{"compound": "InGa7", "space_group": "I4/mmm", "method": "PET-OMat-S (machine-learned potential)", "remark": "doubtful: it relaxed to a cell whose proportions differ from the given one's by over 8%", "elastic-constant Debye temperature TD [K]": 170.9}
{"compound": "Ba3Al4O9", "space_group": "P-1, #2", "system": "Cr on the Al site (Cr_Al), Wyckoff 2i, at 0.26 0.72 0.43 in direct coordinates", "method": "HSE", "ε(1-/2-) − Ev [eV]": 5.28, "Ec − ε(1-/2-) [eV]": 0.14}
{"compound": "Ca2NiIr3Ga4", "space_group": "P-4m2, #115", "method": "r²SCAN", "bulk modulus [GPa]": 124}
{"compound": "Na5MnO4(010) slab", "space_group": "Pmn21, #31", "system": "2 Na termination above Na", "method": "r2SCAN+U", "height of occupied surface states above the valence-band maximum (VBM) [eV]": 0.23, "unoccupied surface-state depth (Ec − Ess) [eV]": 0.33, "scalar surface stress ½ Tr f (positive if tensile) [N/m]": 0.0}
{"compound": "Sc6Ni5Ru", "space_group": "Cmmm, #65", "method": "r²SCAN", "bare conduction-electron plasma energy Ep [eV]": 5.02, "minimum unscreened plasma energy over polarizations [eV]": 4.52, "lowest volume plasmon energy Ep [eV]": 13.33, "quasi-static Q_LSPR (−ε1/ε2) at 633 nm": 0.15, "solar energy absorption of an opaque layer [%]": 41, "luminous transmittance T_lum for a 10 nm thin film [%]": 47}
{"compound": "HgGaI", "space_group": "P3m1, #156", "method": "HSE", "theoretical band-gap energy [eV]": 0.00}
{"compound": "CaMgCdF6", "space_group": "P42nm, #102", "method": "r²SCAN", "energy above the convex hull [meV atom⁻¹]": 56, "E_coh [eV atom⁻¹]": 4.60, "D_calc [g/cm³]": 3.88}
{"compound": "C9H24Al2N2", "space_group": "P2/c, #13", "method": "r2SCAN+rVV10", "theoretical min. direct gap [eV]": 5.34}
{"compound": "Y3RhPt2Sn3", "space_group": "P-62m, #189", "method": "r²SCAN", "mean Bader charge on yttrium atoms [e]": 1.74, "mean Bader charge on rhodium atoms [e]": -1.23, "mean Bader charge on platinum atoms [e]": -1.85, "mean Bader charge on tin atoms [e]": -0.10}
{"compound": "Bi2Se3", "space_group": "C2/m, #12", "system": "Mg on the Bi site (Mg_Bi), Wyckoff position 4i (0.23, 0, 0.7), at the chemical potential limit that most favours the defect", "method": "r2SCAN+rVV10 with HSE06 band edges", "formation energy at the VBM for charge state +1 [eV]": -0.01, "formation energy at the VBM for charge state -1 [eV]": 1.11}
{"compound": "CaCuTeF", "space_group": "P4/nmm, #129", "system": "+1.5% (001) biaxial strain, out-of-plane dimension fixed", "method": "PBEsol+SOC", "lowest optical-branch frequency at the BZ center (negative for an imaginary mode) [cm^-1]": 28.50}
{"compound": "Eu2VF8", "space_group": "P-1, #2", "method": "HSE", "maximum absolute local magnetic moment on Eu (atomic-sphere integration) [μB]": 6.32, "maximum absolute local magnetic moment on V (atomic-sphere integration) [μB]": 1.51}
{"compound": "Bi2RuO6", "space_group": "C2/m", "method": "r²SCAN", "average Bader volume per Bi atom [Å³]": 17.2, "average Bader volume per Ru atom [Å³]": 9.6, "average Bader volume per O atom [Å³]": 12.5}
{"compound": "Sr3Zn", "space_group": "P4/mmm, #123", "method": "r²SCAN", "elastic stiffness constant C11 [GPa]": 39.4, "elastic stiffness constant C12 [GPa]": 2.9, "elastic stiffness constant C13 [GPa]": 9.8, "elastic stiffness constant C33 [GPa]": 31.6, "elastic stiffness constant C44 [GPa]": 10.8, "elastic stiffness constant C66 [GPa]": 8.7}
{"compound": "Tl2CaOsO6", "space_group": "C2/m, #12", "method": "r2SCAN shifted to the HSE06 gap", "theoretical energy difference ΔE (absorption onset minus band gap) [eV]": 1.48, "E_onset (direct absorption, α = 10/μm) [eV]": 2.00, "direct contribution to the absorption coefficient at 589 nm [per μm]": 26, "ideal solar cell efficiency for a 0.5 μm thick absorber with direct absorption only [%]": 2.1}
{"compound": "MnHgCl2", "space_group": "C2/m, #12", "system": "under biaxial strain of +0.8% in the (010) plane", "method": "GGA-PBEsol", "maximum zone-centre vibrational frequency of the computational cell [cm^-1]": 258.1, "maximum local spin moment [μB]": 4.396, "E(ε) − E(0) [meV atom⁻¹]": 0.250, "average in-plane normal stress (+ tensile, − compressive) [GPa]": 0.192}
{"compound": "Bi2S3", "space_group": "C2/m", "system": "(20-1) surface, ending in S over S and 2 Bi, from the bulk band edges", "method": "HSE", "conduction band minimum below the vacuum level [eV]": 5.07}
{"compound": "Yb(O2)F2", "space_group": "C2/m, #12", "method": "r2SCAN+rVV10", "separation of the two highest valence bands in the VBM spin channel [eV]": 0.61}
{"compound": "C20H12Br2N4O4", "space_group": "Cc, #9", "method": "DSH", "theoretical band-gap energy [eV]": 3.59}
{"compound": "ScCrO4", "space_group": "I41/amd, #141", "system": "spin polarisation off", "method": "SCAN", "N(E) within ~0.4 eV of EF [states/eV per atom]": 0.781}
{"compound": "AgAuI6", "space_group": "P-1, #2", "method": "r2SCAN+rVV10", "Au–I nearest-neighbor distance [angstrom]": 2.67, "I–I nearest-neighbor distance [angstrom]": 2.77, "Ag–I nearest-neighbor distance [angstrom]": 2.94}
{"compound": "RuCuAl2", "space_group": "Fm-3m, #225", "method": "HSE", "V/N [Å³/atom]": 13.1}
{"compound": "Ta2Nb8Rh", "space_group": "C2/m, #12", "method": "r²SCAN", "V/N [Å³/atom]": 17.5}
{"compound": "Ag3Cd3Ga11Te20", "space_group": "R3", "method": "HSE", "theoretical min. direct gap [eV]": 1.84}
{"compound": "Ca2(CN2)F2", "space_group": "P-3m1, #164", "method": "r²SCAN", "cV(298 K) [J g⁻¹ K⁻¹]": 0.839}
{"compound": "OsSi2", "space_group": "C2/m, #12", "method": "r2SCAN+SOC", "remark": "The undoped crystal's own electrons and holes change the coefficient by 10 μV/K or more up to 10²⁰ per cm³ at 300 K, up to 10²⁰ at 600 K and up to 10²¹ at 900 K, and the second set's often at heavier doping and lower temperature too. Those values hang on the overlap, and on giving electrons and holes the same relaxation time. HSE06 gives these bands a gap of 0.24 eV", "Seebeck coefficient α without doping (third most conductive axis, T = 300 K) [uV/K]": -30, "Seebeck coefficient α without doping (third most conductive axis, T = 600 K) [uV/K]": -53, "Seebeck coefficient α without doping (third most conductive axis, T = 900 K) [uV/K]": -61}
{"compound": "4H-SiC", "system": "vanadium on the Si site adjacent to a vacant Si site", "method": "HSE", "remark": "V_Si–v_Si(0) can rearrange into a lower defect; V_Si–v_Si can rearrange into a lower defect; v_Si can rearrange into a lower defect", "binding energy of the complex (V_Si× + Va_Si× -> (V_Si–Va_Si)×, positive means attraction) [eV]": 0.99}
{"compound": "glassy Si₀.₄Al₀.₃₁Hf₀.₂₉O₀.₇₄N₀.₇₄", "method": "r2SCAN+rVV10", "remark": "a learned potential made the glass", "Cahill–Pohl κ_min at room temperature [W/m-K]": 1.2, "high-temperature limit of the Cahill-Pohl minimum thermal conductivity [W/m-K]": 1.4, "longitudinal sound velocity [km s⁻¹]": 6.38, "transverse sound velocity [km s⁻¹]": 3.49}
{"compound": "AuTeO4", "space_group": "C2/m", "method": "r²SCAN", "modulus of elasticity in shear [GPa]": 65.9, "E [GPa]": 165, "Poisson's ratio": 0.25, "D_calc [g/cm³]": 8.36, "bulk modulus −V(∂P/∂V) [GPa]": 105, "AU": 3.9}
{"compound": "BaMg5As4", "space_group": "P-3m1", "system": "La on Ba's site", "method": "HSE", "ε(1+/0) − Ev [eV]": 1.37, "Ec − ε(1+/0) [eV]": 0.02}
{"compound": "C6H7N3OS", "space_group": "P-1, #2", "method": "r2SCAN+rVV10 shifted to the HSE06 gap", "static refractive index n(0)": 1.96, "electronic dielectric constant": 3.84, "n at 589 nm": 2.07, "Δn(λ → ∞)": 0.560, "589 nm birefringence": 0.675, "Vd": 9.2}
{"compound": "Zn3Al13", "space_group": "Amm2, #38", "method": "r²SCAN", "N_3d(EF) of Zn in states/(eV·Zn atom)": 0.016, "N_3p(EF) of Al in states/(eV·Al atom)": 0.24}